DFT results

Sr4SnSbO (Cmcm); r2SCAN+rVV10; Vzz(Sn): 12.9 ×10²¹ V/m²; EFG asymmetry (Sn): 0.45; Vzz(Sb): -1.60 ×10²¹ V/m²; EFG asymmetry (Sb): 1; Sb quadrupolar coupling magnitude: 21.0 MHz; highest NQR transition frequency for Sb: 5.55 MHz
Ba2LaAlS5 (Cmc21); r2SCAN+rVV10; Vzz(La): 4.73 ×10²¹ V/m²; EFG asymmetry (La): 0.03; La quadrupolar coupling magnitude: 23.6 MHz; highest NQR transition frequency for La: 5.05 MHz; Vzz(Al): -2.12 ×10²¹ V/m²; EFG asymmetry (Al): 0.33
SrAgIn2 (R-3m); DFT-r2SCAN; Vzz(Sr): -0.23 ×10²¹ V/m²; EFG asymmetry (Sr): 0.00; Sr quadrupolar coupling magnitude: 1.70 MHz; highest NQR transition frequency for Sr: 0.283 MHz; Vzz(Ag): 7.18 ×10²¹ V/m²; EFG asymmetry (Ag): 0.00
Sr2Zn15Ga2 (R-3m); DFT-r2SCAN; Vzz(Sr): 0.15 ×10²¹ V/m²; EFG asymmetry (Sr): 0.00; Sr quadrupolar coupling magnitude: 1.10 MHz; highest NQR transition frequency for Sr: 0.183 MHz; Vzz(Ga): -6.08 ×10²¹ V/m²; EFG asymmetry (Ga): 0.00
Ca4AgAl (P4/mmm); DFT-r2SCAN; Vzz(Ag): -1.66 ×10²¹ V/m²; EFG asymmetry (Ag): 0.00; Vzz(Al): -1.25 ×10²¹ V/m²; EFG asymmetry (Al): 0.00; Al quadrupolar coupling magnitude: 4.43 MHz; highest NQR transition frequency for Al: 1.33 MHz
Sr2AgSn (P4/mmm); DFT-r2SCAN; Vzz(Sr): -3.89 ×10²¹ V/m²; EFG asymmetry (Sr): 0.44; Sr quadrupolar coupling magnitude: 28.7 MHz; highest NQR transition frequency for Sr: 4.70 MHz; Vzz(Ag): -2.21 ×10²¹ V/m²; EFG asymmetry (Ag): 0.00
Sr6Os2ON6 (R-3); DFT-r2SCAN; Vzz(Sr): -4.91 ×10²¹ V/m²; EFG asymmetry (Sr): 0.24; Sr quadrupolar coupling magnitude: 36.2 MHz; highest NQR transition frequency for Sr: 6.00 MHz; Vzz(O): 0.39 ×10²¹ V/m²; EFG asymmetry (O): 0.00
Mg2Rh5B4 (Fmmm); DFT-r2SCAN; Vzz(Mg): -0.76 ×10²¹ V/m²; EFG asymmetry (Mg): 0.34; Mg quadrupolar coupling magnitude: 3.64 MHz; highest NQR transition frequency for Mg: 1.07 MHz; Vzz(B): 1.00 ×10²¹ V/m²; EFG asymmetry (B): 0.83
FeUCl6 (C2/m); r2SCAN+U+rVV10; Vzz(Fe): 19.5 ×10²¹ V/m²; EFG asymmetry (Fe): 0.15
Y5Re2O12 (C2/m); DFT-r2SCAN; Vzz(Re): 23.0 ×10²¹ V/m²; EFG asymmetry (Re): 0.56; Re quadrupolar coupling magnitude: 1081 MHz; highest NQR transition frequency for Re: 308 MHz
CrPd6Al (Cmmm); DFT-r2SCAN; Vzz(Cr): -1.27 ×10²¹ V/m²; EFG asymmetry (Cr): 0.84; Cr quadrupolar coupling magnitude: 4.61 MHz; highest NQR transition frequency for Cr: 2.56 MHz; Vzz(Al): 1.74 ×10²¹ V/m²; EFG asymmetry (Al): 0.10
MgV2O2F6 (P1); r2SCAN+U; Vzz(Mg): -1.09 ×10²¹ V/m²; EFG asymmetry (Mg): 0.90; Mg quadrupolar coupling magnitude: 5.23 MHz; highest NQR transition frequency for Mg: 1.41 MHz
ScNi4Zn (F-43m); DFT-r2SCAN; Vzz(Sc): 0.00 ×10²¹ V/m²; Vzz(Ni): -2.47 ×10²¹ V/m²; EFG asymmetry (Ni): 0.00; Ni quadrupolar coupling magnitude: 9.69 MHz; highest NQR transition frequency for Ni: 4.84 MHz; Vzz(Zn): 0.00 ×10²¹ V/m²
RbAlTi3O8 (Cm); DFT-r2SCAN; Vzz(Rb): 6.04 ×10²¹ V/m²; EFG asymmetry (Rb): 0.24; Rb quadrupolar coupling magnitude: 19.5 MHz; highest NQR transition frequency for Rb: 9.83 MHz; Vzz(Al): 0.93 ×10²¹ V/m²; EFG asymmetry (Al): 0.05
La6AuTe2 (P-62m); r2SCAN+rVV10; Vzz(Te): -5.83 ×10²¹ V/m²
ReCl2F6 (Pc); r2SCAN+rVV10; Vzz(Re): -31.0 ×10²¹ V/m²; EFG asymmetry (Re): 0.47; Re quadrupolar coupling magnitude: 1452 MHz; highest NQR transition frequency for Re: 419 MHz